DFT results

r2SCAN predicts that rhombohedral CeLaN₂ [R3̄m, rhombohedral] has a theoretical density of 7.35 g/cm3, an energy above the lowest-energy combination of other phases of -4 meV per atom, a cohesive energy of 5.99 eV/atom and a DOS at the Fermi level of 0.57 per eV per atom.

r2SCAN predicts that rhombohedral KLaSTe [R3m, rhombohedral] has a lowest zone-center optical phonon frequency (negative if imaginary) of 89.52 cm-1, a κ_l,avg (300 K) of 2.254 W m⁻¹ K⁻¹, a 300 K lattice thermal conductivity (LTC) transverse to the c axis of 2.813 W m⁻¹ K⁻¹, a phonon thermal conductivity along the c-axis at room temperature of 1.134 W m⁻¹ K⁻¹ and an isotropic average of the lattice thermal conductivity tensor at room temperature in the absence of isotopic disorder of 2.280 W m⁻¹ K⁻¹.

r2SCAN with HSE06 band edges gives a chlorine-on-oxygen substitution (ClO) in T-NbO₄Y (optimal growth conditions for forming the defect) an energy of formation for net charge 0 with the electron chemical potential at the VBM of 2.41 eV and an energy of formation for net charge -1 with the electron chemical potential at the VBM of 6.85 eV.

r2SCAN+U+rVV10 gives cubic Br₆CaNiRb₂ [Fm3̄m, cubic] a net magnetization of 0.0 μ_B/atom.

HSE06 + SOC gives triclinic In₂S₃Si [P1̄, triclinic] an intrinsic S at 600 K of -12 μV/K and an intrinsic S at 900 K of 9 μV/K.

SevenNet-0 (machine-learned potential) gives TiOsCoGa [F-43m] a cell volume per atom of 14 Å³/atom.

r2SCAN+rVV10 shifted to the HSE06 gap gives PdN2F2 [C2/m] a refractive index at 30° from [001] at a wavelength of 589 nm of 1.53, a n (E ∥ b, λ = 589 nm) of 1.67 and a refractive index n at 30° from [100] (λ = 589 nm) of 1.76.

Experimentally, OZn (wurtzite, P63mc) has a defect level above the valence band of 209 meV (for N, acceptor, bulk OZn, DAP photoluminescence). r2SCAN with HSE06 band edges gives a nitrogen-on-oxygen substitution (NO) in hexagonal OZn [P6₃mc, hexagonal] (Wyckoff site 2b, x = 1/3, y = 2/3, z = 0.96) (remark: further charges may be stable) a (0/-) thermodynamic transition level above the valence band edge of 1.65 eV and a (0/-) thermodynamic transition level below the conduction band edge of 0.79 eV.

r2SCAN gives La3Ag3Al2 [Pmmm] an E_form of -0.3 eV/atom.

r2SCAN predicts that Nb2Se [C2/m] has a phonon contribution to the Helmholtz free energy (T = 50 K) of 32 meV per atom, a phonon contribution to the Helmholtz free energy (T = 100 K) of 29 meV per atom, a phonon contribution to the Helmholtz free energy (T = 200 K) of 12 meV per atom, a phonon contribution to the Helmholtz free energy (T = 298 K) of -16 meV per atom, a phonon contribution to the Helmholtz free energy (T = 600 K) of -145 meV per atom and a phonon contribution to the Helmholtz free energy (T = 1000 K) of -374 meV per atom.

r2SCAN predicts that monoclinic Pd₃Se₂ [C2/c, monoclinic] has a volume-normalised absorption cross-section of a small spherical particle in water over 400–700 nm of 21 μm²/μm³ and a volume-normalised absorption cross-section of a small spherical particle in water over 700–1350 nm of 5.5 μm²/μm³.

HSE06 predicts that a carbon-on-germanium substitution (CGe) in a-Ge₃₃.₃₃O₆₆.₆₇ (at.%) (remark: this method failed its lab check; a learned potential made the glass; often metastable) has a σ of ε(0/-1) − E_VBM over sites of 0.34 eV.